Calculated properties

Formula	Symmetry	Case	Functional	Remark	Result
Cs2MgH4	I4/mmm	-	r²SCAN	-	effective LO phonon energy ħω_LO 99 meV
ordered Sc0.6In0.4N	C2/m	-	r²SCAN	-	ΔHf -1.24 eV/atom
AuCuIn2O4	P-6m2	4 GPa	HISS	-	lowest zone-center optical phonon frequency (negative if imaginary) 35.01 cm⁻¹
TaNb4C4	I4/m	-	Eliashberg theory (on r2SCAN's linear response, with PBEsol's spin-orbit correction)	-	linear specific heat coefficient γel (r2SCAN, incl. any SOC correction) 11.87 mJ/(mol K²); anisotropic Eliashberg Tc (r2SCAN, with any spin-orbit correction) 5.4 K; total EPC strength 0.60; isotropic Migdal–Eliashberg critical temperature 4.6 K; r2SCAN pairing gap variation over the Fermi surface, with spin-orbit correction if any 57 %; clean-limit London penetration depth (r2SCAN, with any spin-orbit correction) 63 nm
Ba3S4I2	C2/c	barium monovacancy, 4e site (0, 0.18, 0.25), in equilibrium with the decomposition products of the host	r2SCAN+rVV10 with HSE06 band edges	further charges may be stable	formation energy (EF = Eg/2) 0.83 eV
Zn2MnPd2O8	C2/m	at 300 K	r²SCAN	-	median group velocity vg of the heat carriers in the most thermally resistive direction 2.5 km/s; median phonon scattering time for heat-carrying modes in the direction of poorest heat conduction 33 ps
Y3MnPt12	P4/mmm	-	r²SCAN	-	highest spin moment in any atom-centred sphere 4.18 Bohr magnetons
AuAlSi2As4	I-4	temperature: 600, bands: hse06, carriers: electrons, doping: 19	perturbation theory (r2SCAN)	-	ε∞ used in AMSET 14.2
RbZn2(BO3)Cl2	R32	holes in the valence band	HSE06 with spin–orbit coupling	-	Seebeck coefficient (1e+18 cm⁻³ doping, 600 K) 731 uV/K; Seebeck coefficient (1e+19 cm⁻³ doping, 600 K) 532 uV/K; Seebeck coefficient (1e+20 cm⁻³ doping, 600 K) 334 uV/K; Seebeck coefficient (1e+21 cm⁻³ doping, 600 K) 137 uV/K
C9H10EuN3O9	P-1	-	HSE	-	calculated electronic band gap 2.42 eV
MgBeTe2	I-42d	(110) face	r2SCAN+rVV10	-	surface formation energy 0.49 J/m^2
PdCuAg2	P4/mmm	-	r²SCAN	-	imaginary part of the interband dielectric function at 0.5 eV 5.3; imaginary part of the interband dielectric function at 0.75 eV 2.8; imaginary part of the interband dielectric function at 1 eV 9.1; imaginary part of the interband dielectric function at 1.25 eV 17; imaginary part of the interband dielectric function at 1.5 eV 18; imaginary part of the interband dielectric function at 2 eV 12
CuIn3Se5	P1	(101) face	r2SCAN+rVV10	-	surface formation energy 0.51 J/m^2
SrAgCuZn	R3m	-	GGA-PBEsol	-	lowest zone-center optical phonon frequency (negative if imaginary) 76.46 cm⁻¹; phonon-induced electrical resistivity parallel to the basal plane at 300 K 8.228 μΩ cm; c-axis electron-phonon resistivity at 300 K 28.83 μΩ cm; EPC constant λ 0.366; electronic mean free path at T = 300 K 11.22 nm
Hf2Ni3Al9	C2/c	-	r²SCAN	-	orbital-resolved DOS at EF for Hf 5d (eV⁻¹ per Hf atom) 0.94; orbital-resolved DOS at EF for Ni 3d (eV⁻¹ per Ni atom) 0.36; orbital-resolved DOS at EF for Al 3p (eV⁻¹ per Al atom) 0.16
CuNi5B6	Cm	-	GGA-PBEsol	-	lowest zone-center optical phonon frequency (negative if imaginary) 156.7 cm⁻¹